- InGa2Se4 (space group P-3m1, no. 164): r2SCAN+rVV10 conventional cell volume (14 atoms) 355.3 Å³
- InAlSb2 (space group R3m, no. 160): PET-OMat-S (machine-learned potential) conventional cell volume (hexagonal axes) 399.0 Å³, number of formula units Z 3, volume per atom 33.25 Å³
- Ca2AsH (space group P4/mmm, no. 123): GGA-PBEsol conventional cell volume 85.20 Å³, number of formula units Z 1
- RbBiGeS4 (space group P21/c): r2SCAN+D3 conventional cell volume (Z = 4) 755.2 Å³
- Ba2WAgO6 (space group C2/m, no. 12): r²SCAN conventional cell volume 293.2 Å³, number of formula units Z 2
- BaSrTi2O6 (space group Fm-3m, no. 225): rigid-ion Morse (force field) conventional cell volume (40 atoms) 498.5 Å³
- inverse trirutile Cr2WO6: r2SCAN+U+rVV10 conventional cell volume 185.8 Å³, number of atoms in the cell 18, volume per atom 10.32 Å³
- Au4Cu4Ge (space group I4/mmm, no. 139): LDA conventional cell volume 258.2 Å³, number of atoms in the cell 18